DFT results

## TaO (Pm-3m)
GGA-PBEsol results
volume of the conventional unit cell (Z = 3): 73.62 Å³

## Ga6AsP5 (R3)
PET-MAD-S 1.6+D3(BJ) (machine-learned potential) results
unit cell volume (hexagonal axes, Z = 3): 732.1 Å³
volume per atom: 20.34 Å³

## tetragonal hafnium titanate (P$\bar{4}$m2)
GGA-PBE results
volume of the conventional unit cell (6 atoms): 64.34 Å³

## orthorhombic LiScPaS$_{4}$ (Imma)
r²SCAN results
unit cell volume: 667.2 Å³
number of atoms in the cell: 28

## strontiofluorite (strontium difluoride)
GGA-PBE results
cell volume: 201.5 Å³
number of atoms in the cell: 12

## orthorhombic Na$_{2}$LiF$_{3}$ (Immm)
r²SCAN results
volume of the unit cell (12 atoms): 129.8 Å³

## orthorhombic MgMn$_{2}$SeTe$_{2}$ (Immm)
SevenNet-0 (machine-learned potential) results
remark: not the ground state
volume of the conventional unit cell: 285.0 Å³
number of atoms in the cell: 12

## RbMo2SbO8 (Cc)
r2SCAN+rVV10 results
volume of the unit cell: 674.9 Å³
number of atoms in the cell: 48

## monoclinic BaLaCuGaO$_{5}$ (Cc)
r²SCAN results
cell volume V (36 atoms): 520.6 Å³
volume per atom: 14.46 Å³

## Ta4NbN5 (P-6m2)
rSCAN results
conventional cell volume: 108.3 Å³
number of formula units Z: 1
volume per atom: 10.83 Å³

## trigonal ZnBeMn$_{2}$Ga$_{4}$Mo$_{3}$O$_{16}$ (P3m1)
HSE results
unit cell volume: 287.3 Å³
number of formula units Z: 1
volume per atom: 10.64 Å³

## monoclinic HfTa$_{2}$TiSe$_{8}$ (Cm)
rVV10 results
cell volume V: 562.3 Å³
number of formula units Z: 2
volume per atom: 23.43 Å³

## monoclinic Li$_{6}$Ce$_{2}$Bi$_{3}$As (Cm)
GGA-PBEsol results
cell volume: 518.2 Å³
number of atoms in the cell: 24
volume per atom: 21.59 Å³

## orthorhombic ZrIrAlGa (Cmc2$_{1}$)
GGA-PBEsol results
conventional cell volume (Z = 4): 265.4 Å³

## triclinic Cu$_{4}$CdZnP$_{16}$ (P$\bar{1}$)
r2SCAN+rVV10 results
unit-cell volume (22 atoms): 381.7 Å³

## monoclinic TiPt$_{2}$S$_{6}$ (C2/m)
HSE06+D3(BJ) results
unit-cell volume (18 atoms): 333.8 Å³

## tetragonal Ti$_{2}$Fe$_{2}$Rh$_{2}$GaAl (P$\bar{4}$m2)
r²SCAN results
volume of the unit cell: 104.0 Å³
number of atoms in the cell: 8
volume per atom: 13.00 Å³

## orthorhombic Cs$_{2}$PbSnBr$_{5}$Cl (Amm2)
GGA-PBEsol results
unit-cell volume: 772.0 Å³
number of atoms in the cell: 20
volume per atom: 38.60 Å³

## Pd2Ge (P63/mmc)
GGA-PBE results
cell volume V: 91.95 Å³
number of atoms in the cell: 6

## Na3LaHo2Te6 (C2/m)
r2SCAN+rVV10 results
volume of the unit cell: 764.2 Å³
number of formula units Z: 2
volume per atom: 31.84 Å³

## cubic molybdenum diarsenide (Pa$\bar{3}$)
GGA-PBEsol results
unit cell volume (Z = 4): 236.8 Å³

## rhombohedral Cd$_{5}$ZnSe$_{6}$ (R3)
PET-MAD-S 1.6 (machine-learned potential) results
cell volume V (hexagonal axes, Z = 3): 997.5 Å³

## cubic Pb$_{3}$ZnO$_{4}$ (I$\bar{4}$3m)
r²SCAN results
cell volume V (Z = 2): 246.7 Å³

## cubic silicon(IV) sulfide (Fd$\bar{3}$m)
AM05 results
unit-cell volume (Z = 8): 927.5 Å³